With DFT-r2SCAN, we obtain for V2Os3Al (space group P-3m1, no. 164) a shear modulus of 157 GPa and a Young's modulus of 400 GPa. Calculations on Nd2O2(O2) (space group C2/m) (at 300 K) with DFT-r2SCAN yield a median free path (heat carriers) of 40 nm, a median speed (heat carriers) of 2.9 km/s and a median lifetime (heat carriers) of 13 ps. With DFT-HSE06, we obtain for Ba3ScGa2O8 (space group C2/m, no. 12) a computed least direct gap of 2.47 eV. With r2SCAN+U, we obtain for Ti3VO8 (space group C222, no. 21) a hole mass (along c) of 3.8 m_e and a hole mass (along a) of 6.2 m_e. With DFT-PBEsol, we obtain for K2Cu2SeTe (space group P-6m2, no. 187) a shear modulus (Hill average) of 21.47 GPa, a Young's modulus (Hill average) of 53.68 GPa, an elastic constant C11 of 98.03 GPa, an elastic constant C12 of 40.90 GPa, an elastic constant C13 of 12.46 GPa and an elastic constant C33 of 39.35 GPa. With rVV10, we obtain for an isolated sheet of Ti2Pt3S5Se5 (space group Cm, no. 8) (1 layer) a cleavage energy of 0.41 J/m². With DFT-HSE06, we obtain for Cs2LiAmBr6 (space group Fm-3m, no. 225) a computed least direct gap of 2.48 eV. With DFT-r2SCAN, we obtain for TaZn3 (space group Pm-3m) a field gradient Vzz (Ta) of 0.00 ×10²¹ V/m², a field gradient Vzz (Zn) of 6.91 ×10²¹ V/m², a field gradient's asymmetry (Zn) of 0.00, a quadrupole coupling size (Zn) of 20.4 MHz and a highest NQR line (Zn) of 6.12 MHz. With r2SCAN+U+rVV10, we obtain for RbCu2HfCl8 (space group P-1, no. 2) a largest spin moment within a sphere of 0.32 μB. With r2SCAN+rVV10, we obtain for the Fm-3m Pd(111)/P-3m1 TiTe2(0001) interface a work of separation of 1.70 J/m², a shortest distance across of 2.54 Å and a contact potential of 0.29 eV. Calculations on NaBeCl3 (space group P-1, no. 2) with DFT-HSE06 yield a computed least direct gap of 7.15 eV and a computed band gap with spin-orbit coupling of 7.09 eV. With DFT-r2SCAN, we obtain for GaTaO4 (space group Cmmm, no. 65) an electron Frohlich coupling of 2.23, an electron polaron binding of 174 meV, an electron polaron mass of 1.1 m_e, a hole Frohlich coupling of 3.48, a hole polaron binding of 276 meV and a hole polaron mass of 3.9 m_e. With r2SCAN with HSE06 band edges, we obtain for I on Se's site in TlPt2Se3 (space group P-3m1) (remark: further charges may be stable) a transition level above valence band (+1/0) of 0.69 eV and a transition level below conduction band (+1/0) of 0.30 eV. With DFT-r2SCAN, we obtain for PtGeSb (space group P2_1/c, no. 14) an interband ε2 (0.5 eV) of 3.2, an interband ε2 (0.75 eV) of 14, an interband ε2 (1 eV) of 23, an interband ε2 (1.25 eV) of 22, an interband ε2 (1.5 eV) of 21 and an interband ε2 (2 eV) of 20. Calculations on Sr2AuSn3 (space group Fmmm, no. 69) with DFT-r2SCAN yield a nearest neighbours (Au–Sn) of 2.65 Å and a nearest neighbours (Sr–Sn) of 3.60 Å. Calculations on amorphous Hf0.54La0.46O1.018N0.501 with r2SCAN+rVV10 (remark: a learned potential made the glass; this method failed its lab check; its conductivities tend to be low) yield a Allen-Feldman thermal conductivity (600 K) of 0.804 W/(m K).